Computed values

According to HSE06+D3(BJ), Se2Ta [R-3m] (ε_[11-20] = -1.5%, uniaxial) has a frequency of the lowest Γ-point optical mode (negative values denote imaginary frequencies) of 162.6 cm⁻¹.

At the HSE06 level, AsPdSr [P63/mmc] shows a frequency of the lowest Γ-point optical mode (negative values denote imaginary frequencies) of 60.96 cm⁻¹.

According to HISS, AlMoW4 [P4/mmm] has a frequency of the lowest Γ-point optical mode (negative values denote imaginary frequencies) of 77.65 cm⁻¹.

According to HISS, L12 Ni3Sn (under uniaxial strain of +1.6% in the [001] direction, other dimensions fixed) has a frequency of the lowest Γ-point optical mode (negative values denote imaginary frequencies) of 139.6 cm⁻¹.

At the r²SCAN level, CaF6W [P312] (using the SrWF6 cell parameters) shows a frequency of the lowest Γ-point optical mode (negative values denote imaginary frequencies) of 85.40 cm⁻¹.

According to r²SCAN, BeCd3S2Se2 [R3m] has a frequency of the lowest Γ-point optical mode (negative values denote imaginary frequencies) of 28.38 cm⁻¹.

According to r²SCAN, Ge3Y [Cmcm] has a frequency of the lowest Γ-point optical mode (negative values denote imaginary frequencies) of 57.62 cm⁻¹.

At the PET-MAD-S 1.6+D3(BJ) (machine-learned potential) level, C2HgN2Te2 [P21/c] (remark: doubtful: it relaxed to a cell whose proportions differ from the given one's by over 8%) shows a frequency of the lowest Γ-point optical mode (negative values denote imaginary frequencies) of 22.04 cm⁻¹.

At the HSE06 level, CdNaS4SnTl [I-4] shows a frequency of the lowest Γ-point optical mode (negative values denote imaginary frequencies) of 36.15 cm⁻¹.

According to PBEsol, Hf6NiGe2 [P-62m] (+1% uniaxial strain along [0001], other dimensions held) has a frequency of the lowest Γ-point optical mode (negative values denote imaginary frequencies) of 97.42 cm⁻¹.

At the r²SCAN level, Al2GaN3 [P3m1] shows a frequency of the lowest Γ-point optical mode (negative values denote imaginary frequencies) of 154.4 cm⁻¹, an average lattice thermal conductivity at room temperature of 141.3 W/m·K, a 300 K lattice thermal conductivity (LTC) transverse to the c axis of 169.4 W/m·K, a c-axis κ_lat at room temperature of 84.93 W/m·K and a Tr(κL)/3 at room temperature with zero isotopic mass variance of 149.7 W/m·K.

According to PBEsol, Cs2LiAlCl6 [Fm-3m] (at 0.5 GPa) has a frequency of the lowest Γ-point optical mode (negative values denote imaginary frequencies) of 60.78 cm⁻¹, an orientationally averaged electronic relative permittivity εr,∞ of 3.174, an orientationally averaged refractive index in the long-wavelength limit of 1.782 and a birefringence (ne − no) of 0.000.

According to MACE-MPA-0+D3(BJ) (machine-learned potential), InGaO3 [Cmc21] (+1.5% uniaxial strain along [100], other dimensions held) has a frequency of the lowest Γ-point optical mode (negative values denote imaginary frequencies) of 69.89 cm⁻¹.

At the PBEsol level, Ba2GeS4 [Ama2] (using the Ba2SiS4 cell parameters) shows a frequency of the lowest Γ-point optical mode (negative values denote imaginary frequencies) of 40.63 cm⁻¹, an orientationally averaged electronic relative permittivity εr,∞ of 5.297 and an orientationally averaged refractive index in the long-wavelength limit of 2.301.

At the PBEsol level, HfCo3 [Pm-3m] (on the lattice of HfIr3) shows a frequency of the lowest Γ-point optical mode (negative values denote imaginary frequencies) of 48.23 cm⁻¹.

According to MACE-MPA-0 (machine-learned potential), AlRh2Si2 [P-3m1] has a frequency of the lowest Γ-point optical mode (negative values denote imaginary frequencies) of 142.2 cm⁻¹.

At the PBEsol level, AgAl3Ba [I4mm] shows a frequency of the lowest Γ-point optical mode (negative values denote imaginary frequencies) of 92.05 cm⁻¹, a phonon-limited basal-plane resistivity at room temperature of 19.83 uOhm cm, a ρph(300 K) along c of 30.12 uOhm cm, a dimensionless electron–phonon coupling λel-ph of 0.457 and an electron mean free path λ (300 K) of 6.827 nm.

At the BEEF-vdW level, Heusler HfPd2Sn [Fm-3m] shows a frequency of the lowest Γ-point optical mode (negative values denote imaginary frequencies) of 94.13 cm⁻¹.

According to PBEsol, BaMgAg2 [R-3m] has a frequency of the lowest Γ-point optical mode (negative values denote imaginary frequencies) of 64.62 cm⁻¹, a phonon-limited basal-plane resistivity at room temperature of 12.65 uOhm cm, a ρph(300 K) along c of 32.50 uOhm cm, a dimensionless electron–phonon coupling λel-ph of 0.339 and an electron mean free path λ (300 K) of 10.03 nm.

At the HSE06+D3 level, Br3Rh [C2/m] (under 4 GPa) shows a frequency of the lowest Γ-point optical mode (negative values denote imaginary frequencies) of 80.88 cm⁻¹.

At the PBEsol level, theta-Al2Cu shows a frequency of the lowest Γ-point optical mode (negative values denote imaginary frequencies) of 146.1 cm⁻¹.

According to r²SCAN, Br6Cs2MnPb [P-3m1] has a frequency of the lowest Γ-point optical mode (negative values denote imaginary frequencies) of 26.04 cm⁻¹.

According to HSE06, ZnGa4P4S [R3m] has a frequency of the lowest Γ-point optical mode (negative values denote imaginary frequencies) of 57.43 cm⁻¹.

According to MACE-MPA-0 (machine-learned potential), B2La2NiPdRh4 [I4/mmm] (ε_[001] = -3%, uniaxial) has a frequency of the lowest Γ-point optical mode (negative values denote imaginary frequencies) of 28.97 cm⁻¹.

According to PBEsol, CuLaO2 [P63/mmc] has a frequency of the lowest Γ-point optical mode (negative values denote imaginary frequencies) of 29.54 cm⁻¹, an orientationally averaged electronic relative permittivity εr,∞ of 4.917, an orientationally averaged refractive index in the long-wavelength limit of 2.217 and a birefringence (ne − no) of -0.113.

According to HSE06, AlMoZn2 [P4/mmm] (+1.5% shear, axes [100] and [001]) has a frequency of the lowest Γ-point optical mode (negative values denote imaginary frequencies) of 169.8 cm⁻¹.

As measured, O4SiZr (zircon, I41/amd) has a thermal conductivity of 5.02 W/(m K) (ceramic, 298 K), a thermal conductivity of 0.0401 W/(cm K) (single crystal, in the basal plane, 318.7 K, natural crystal with some impurity) and a thermal conductivity of 4.05 W/(m K) (single crystal, along c, 311 K, natural mineral, high vacuum apparatus). At the r²SCAN level, scheelite-type O4SiZr shows a frequency of the lowest Γ-point optical mode (negative values denote imaginary frequencies) of 200.0 cm⁻¹, an average lattice thermal conductivity at room temperature of 16.41 W/m·K, a 300 K lattice thermal conductivity (LTC) transverse to the c axis of 18.55 W/m·K, a c-axis κ_lat at room temperature of 12.13 W/m·K and a Tr(κL)/3 at room temperature with zero isotopic mass variance of 16.73 W/m·K.

At the MACE-MPA-0 (machine-learned potential) level, Al2K2SSe3 [Pm] shows a frequency of the lowest Γ-point optical mode (negative values denote imaginary frequencies) of 41.97 cm⁻¹.

According to HSE06, Nb2Pd [Fmmm] (ε_biax = -0.5% in the (100) plane) has a frequency of the lowest Γ-point optical mode (negative values denote imaginary frequencies) of 87.17 cm⁻¹.

According to PBEsol, CdGa2O4 [Fd-3m] (using the ZnGa2O4 cell parameters) has a frequency of the lowest Γ-point optical mode (negative values denote imaginary frequencies) of 126.6 cm⁻¹.

According to HSE06, Cu3Ge2Sc3Si [P-62m] has a frequency of the lowest Γ-point optical mode (negative values denote imaginary frequencies) of 115.2 cm⁻¹.

At the HSE06 level, Zn2CdHgS3Se [Amm2] (+1.5% biaxial strain in the (100) plane) shows a frequency of the lowest Γ-point optical mode (negative values denote imaginary frequencies) of 32.99 cm⁻¹.